Calculated properties

crystal & space group & case & theory & remark & formation energy from the elements [eV/atom] & experiment \\
\hline
Am2Ti2O5S2 & I4/mmm & - & r2SCAN meta-GGA & - & -3.0 & - \\
Sn$_{0.952}$Mo$_{0.048}$S$_2$ & No. 164 & randomly substituted solid solution & r²SCAN+rVV10 & - & -0.5 & - \\
Hg5 S8 Zn3 & No. 119 & - & r2SCAN meta-GGA & - & -0.5 & - \\
TaCoIr & C2/m & - & r2SCAN meta-GGA & - & -0.5 & - \\
Ba1 Cu3 F12 Na4 & No. 204 & - & r2SCAN meta-GGA & - & -2.6 & - \\
hexagonal zinc sulfide & - & - & HSE06+D3 & - & -1.0 & ZnS (phase not stated): formation enthalpy = -205.6 kJ/mol, or -1.065 eV/atom (298 K) \\
Ag3Ru4 & R-3m & - & DFT (PBEsol) & - & 0.3 & - \\
Ca2 Pb1 Sr1 Te4 & No. 10 & - & DFT (PBEsol) & - & -1.3 & - \\
boron nitride (BN) & No. 160 & - & r²SCAN+rVV10 & - & -1.4 & BN (hexagonal, P63/mmc): formation enthalpy = -60.7 kcal/mol (298 K, combustion calorimetry) \\
B2 Co1 Fe3 & No. 42 & - & r2SCAN meta-GGA & - & -0.2 & - \\
Fe2 Ni1 Pt3 & No. 123 & - & r2SCAN meta-GGA & - & -0.3 & - \\
MgB12C2 & Imma & - & r2SCAN meta-GGA & - & -0.2 & - \\
CmSbBr$_6$ & No. 5 & - & r²SCAN+rVV10 & - & -1.3 & - \\
Hf1 Mo2 Se8 & No. 164 & - & SCAN & doubtful: it includes the strain energy of another functional's geometry & -0.3 & - \\
Fr1 Rb1 Se4 & No. 12 & - & SG4 & - & -0.6 & - \\
Ca1 Cu1 Mg2 & No. 63 & - & r2SCAN meta-GGA & - & -0.1 & - \\
Br6 K1 Ti2 & No. 12 & - & r²SCAN+U+rVV10 & - & -1.6 & - \\
Ca1 Cu4 Zn2 & No. 139 & - & DFT (PBEsol) & - & -0.1 & - \\
Sr4Ga2Al & R-3m & - & r²SCAN+SOC & - & -0.3 & - \\
Ni1 P3 Rh4 Sr2 & No. 115 & - & MACE-MPA-0 (machine-learned potential) & - & -0.8 & - \\
cesium sodium bismuth chloride (Cs$_2$NaBiCl$_6$) & No. 148 & - & r²SCAN+rVV10 & - & -1.9 & - \\
Ge2 Ir1 Mn1 & No. 12 & - & r2SCAN meta-GGA & - & -0.2 & - \\
N5 Sc4 Ta1 & No. 71 & - & DFT-LDA & doubtful: it includes the strain energy of another functional's geometry & -2.5 & - \\
Au2 Ca1 Se2 Si1 Te2 & No. 5 & - & PET-OMAD-S+D3(BJ) (machine-learned potential) & - & -0.4 & - \\
Mn1 Na1 O8 S2 & No. 2 & - & r²SCAN+U & - & -1.8 & - \\
Cd5 Sr1 & No. 191 & - & HSE06 hybrid DFT & - & -0.2 & - \\
N1 Tb3 Te3 & No. 14 & - & r²SCAN+rVV10 & - & -1.8 & - \\
Nb2 Si1 & No. 180 & - & r2SCAN meta-GGA & - & -0.6 & - \\
Mn1 Ni1 & No. 123 & - & BEEF-vdW & - & -0.2 & - \\
Cu1 Nb2 Se12 Tl3 & No. 14 & - & RPBE & it relaxed far from the starting structure & -0.5 & - \\
B1 Se1 Ta1 & No. 166 & nanosheet, 1 monolayer & HSE06+D3(BJ) & doubtful: it includes the strain energy of another functional's geometry & -0.9 & - \\
Mo1 Ru1 V2 & No. 123 & - & DFT (PBEsol) & - & -0.3 & - \\